First-principles data

Calculations on Rb2S in Pnma with r2SCAN+rVV10 yield a CV at 50 K of 42.3 J/(mol K), a CV at 100 K of 61.8 J/(mol K), a CV at 200 K of 71.1 J/(mol K), a CV at 298 K of 73.2 J/(mol K), a CV at 600 K of 74.4 J/(mol K) and a CV at 1000 K of 74.7 J/(mol K).
With DFT (PBEsol), we obtain for CaPbMo2O8 in I-4, #82 a one-third of the trace of the high-frequency dielectric tensor of 4.825, an average linear thermal expansion coefficient at room temperature of 13.83 ×10⁻⁶ K⁻¹, a Grüneisen γ(300 K) of 1.366, a Cp(300 K) of 236.3 J/(mol K), a 298.15 K entropy of 284.2 J/(mol K) and a long-wavelength index of refraction (isotropic average) of 2.197.
With r2SCAN+U, we obtain for Cu3Cr4O12 in Im-3, #204 a ΔE_hull of 46 meV atom⁻¹, a density of states at the Fermi energy of 0.22 per eV per atom, an unenhanced Sommerfeld coefficient γ of 9.9 mJ/(mol K²) and a calculated density of 5.37 g/cm³.
Calculations on NiRh4Zn2Sn in P4/mmm, #123 with r2SCAN meta-GGA yield a ΔE_hull of 42 meV atom⁻¹, an atomization energy per atom of 4.44 eV atom⁻¹, a density of states at the Fermi energy of 0.24 per eV per atom, an unenhanced Sommerfeld coefficient γ of 4.40 mJ/(mol K²), a calculated density of 10.75 g/cm³ and an energy of formation including the spin-orbit interaction of -0.363 eV atom⁻¹.
With r2SCAN meta-GGA, we obtain for Cu4Au4Al3 in I4/mmm, #139 a ΔE_hull of 31 meV atom⁻¹, an atomization energy per atom of 3.88 eV atom⁻¹, a density of states at the Fermi energy of 0.26 per eV per atom, an unenhanced Sommerfeld coefficient γ of 6.7 mJ/(mol K²), a calculated density of 11.78 g/cm³ and an energy of formation including the spin-orbit interaction of -0.255 eV atom⁻¹.
Calculations on NiAlP in F-43m, #216 with r2SCAN meta-GGA yield a ΔE_hull of 95 meV atom⁻¹, an atomization energy per atom of 4.44 eV atom⁻¹, a density of states at the Fermi energy of 0.16 per eV per atom, an unenhanced Sommerfeld coefficient γ of 1.11 mJ/(mol K²) and a calculated density of 4.84 g/cm³.
With r2SCAN meta-GGA, we obtain for Ta8NbW2 in C2/m a ΔE_hull of 6 meV atom⁻¹, an atomization energy per atom of 7.86 eV atom⁻¹, a density of states at the Fermi energy of 1.00 per eV per atom, an unenhanced Sommerfeld coefficient γ of 25.9 mJ/(mol K²), a calculated density of 16.37 g/cm³ and an energy of formation including the spin-orbit interaction of -0.041 eV atom⁻¹.
With r2SCAN meta-GGA, we obtain for La2Ni9In in Cmmm, #65 a ΔE_hull of 26 meV atom⁻¹, an atomization energy per atom of 4.59 eV atom⁻¹, a density of states at the Fermi energy of 0.73 per eV per atom, an unenhanced Sommerfeld coefficient γ of 20.8 mJ/(mol K²) and a calculated density of 8.55 g/cm³.